According to r2SCAN, Ba2CaPd3O6 [Fmmm, orthorhombic] (temp. 300 K) has an isochoric heat capacity per unit volume of 2.19 MJ/(m³ K) and a cubic force at classical thermal amplitudes (% of harmonic) of 17. At the r2SCAN level, a (010)-oriented Be2PN3 surface [Cmc21, orthorhombic] (Be2PN3-terminated, with Be2PN3 beneath, from the bulk band edges) shows a valence band maximum below the vacuum level of 6.8 eV. According to r2SCAN+rVV10, a (110)-oriented Ag3SiSe4 surface [I-42m, tetragonal] (AgSiSe2-terminated, with Se beneath) has a work function φ of 5.7 eV. According to r2SCAN, a (100)-oriented Zr4NiGe surface [I422, tetragonal] (9.7 Å slab) has a work function φ of 3.0 eV. At the HSE06 level, S on O's site in amorphous Al2O3 (mean over sites) (remark: this method failed its lab check; a learned potential made the glass) shows an effective U for charge state +1 of -0.65 eV. According to r2SCAN + spin-orbit coupling, HfFeAs [P4/nmm, tetragonal] has a MAE density of -6.93 MJ/m³ and a magnetic anisotropy ΔE of -2.0 meV per magnetic atom. According to r2SCAN, Ni4IrPt4 [I4/mmm] has a net magnetization of 0.61 T and a spin polarization at the Fermi level of -57 %. According to HSE06, Lu3RuO7 [Amm2, orthorhombic] has an ε∞ of 5.17, an index of refraction (n) of 2.27, a birefringence magnitude of 0.021, a reflectance in the transparent region below the gap of 0.151 and a high-frequency polarizability α∞ of 18.7 Å³ per formula unit. At the HSE06 level, Ba6TeS5 [C2/m, monoclinic] shows a theoretical min. direct gap of 2.93 eV, a bandgap calculated with spin–orbit coupling (SOC) of 2.65 eV and a theoretical lowest direct energy gap with spin–orbit effects of 2.77 eV. At the r2SCAN+U level, Fr2CuCr4O14·2H2O [P-1, triclinic] shows a spacing between the uppermost valence band and the next one of like spin of 0.61 eV and a ΔE to VB top of opposite spin of 0.28 eV. At the r2SCAN level, SrTa4O11 [P6322, hexagonal] (remark: without LO-TO splitting) shows a highest phonon wavenumber at q = 0 (without LO–TO splitting) of 904 cm-1. At the r2SCAN+D3(BJ) level, In3Te4 [R-3m, rhombohedral] (+1.5% uniaxial deformation along [1-100]) shows an avg. transverse strain εT of -0.492 %.